Calculated properties

ordered IrGe0.25Si0.75 [Pm, #6]
functional: r2SCAN
interband ε_2 averaged over 800–2500 nm: 8.4

anti-CdI2-type ditantalum carbide
functional: r2SCAN
single-crystal elastic constant C13: 146.9 GPa
single-crystal elastic constant C33: 530.7 GPa
single-crystal elastic constant C44: 135.5 GPa
Voigt-Reuss-Hill Poisson ratio ν_VRH: 0.268
longitudinal sound velocity v_l (polycrystalline): 5.606 km/s
S-wave velocity of the polycrystalline material: 3.155 km/s